Simulation summary

With r2SCAN+rVV10 shifted to the HSE06 gap, we obtain for monoclinic Sr2P7Cl [#15] a refractive index at long wavelengths of 2.62, an electronic permittivity of 6.89, a refractive index at 589 nm of 2.87, a birefringence at long wavelengths of 0.064, a birefringence at 589 nm of 0.105 and an onset of direct absorption at 1 per μm of 2.70 eV.
With HSE06+BSE, we obtain for cubic TaLi3S4 [#215] a binding energy of the lowest direct exciton of 2.128 eV and an energy of the lowest bright exciton of 2.728 eV.
Calculations on orthorhombic SnNiAs [#31] with r²SCAN yield a plasma frequency of 4.87 eV, a rms Fermi velocity of 7.72 ×10⁵ m/s, a resistivity times mean free path of 16.4 ×10⁻¹⁶ Ω m², a lowest plasma frequency of 3.02 eV, a highest plasma frequency of 6.23 eV and a resistivity times mean free path along best axis of 9.83 ×10⁻¹⁶ Ω m².
Calculations on C on O's site next to a vacancy of O in bixbyite In2O3 [Ia-3] with HSE06 (remark: C_O–v_O(+8) may not be converged; the host may rearrange around C_O–v_O(+8); C_O(+6) may not be converged) yield a binding energy (positive if they attract) (C_O(+6) + v_O(+2) → C_O–v_O(+8)) of -2.73 eV.